DFT results

r2SCAN predicts that SrSbF7 (space group P-1) has a Fröhlich coupling constant α for electrons of 5.64 and an effective longitudinal optical phonon frequency of 38 meV. r2SCAN+rVV10 predicts that I-4 Cu2ZnSnSe4(100) on Pm-3m BaSnO3(100) has an ideal work of separation (W_sep) of 0.492 J/m^2, a shortest nearest-neighbour distance across the interface of 1.84 angstrom and an interface dipole Δ of 0.710 eV. DD-RSH-CAM gives a vacant arsenic site in CuPt-ordered In₂AsP (remark: further charges may be stable) a transition level ε(3+/+) measured from the VBM of 0.02 eV, a transition level ε(3+/+) measured down from the CBM of 0.85 eV, a transition level ε(+/-) measured from the VBM of 0.75 eV and a transition level ε(+/-) measured down from the CBM of 0.12 eV. PBEsol predicts that Sc₆WO₁₂ (space group R3̄) (+1.8% shear strain between [1-100] and [0001]) has a lowest optical phonon frequency at Γ (imaginary shown as negative) of 129.3 cm⁻¹. HSE06 with spin–orbit coupling predicts that n-type carriers in AgScS₂ (space group P3̄m1) has a S (900 K, doping 1e+18 cm⁻³) of -698 μV/K, a S (900 K, doping 1e+19 cm⁻³) of -500 μV/K, a S (900 K, doping 1e+20 cm⁻³) of -306 μV/K and a S (900 K, doping 1e+21 cm⁻³) of -139 μV/K. r2SCAN gives the 189Os Mössbauer parameters of PbMgOsO₆ (space group P312) an isomer shift δ at the Os site referred to the iridium-189 source of -2.43 mm/s. r2SCAN gives ScHf3Zr4N8 (space group R-3m) an average net Bader charge per Sc atom of 1.77 e, an average net Bader charge per Hf atom of 2.14 e, an average net Bader charge per Zr atom of 1.92 e and an average net Bader charge per N atom of -1.99 e. r2SCAN gives Ba₂Al₇Ge (space group P4̄m2) an ωp of 4.23 eV, a square root of the mean-square Fermi velocity of 8.30 ×10⁵ m/s, a resistivity–mean free path product (ρλ) of 24.5 ×10⁻¹⁶ Ω m², a min. plasma freq. of 1.52 eV, a ħω_p (max) of 5.07 eV and an electrical resistivity times electron mean free path (ρ·λ) for transport along the best axis of 17.4 ×10⁻¹⁶ Ω m².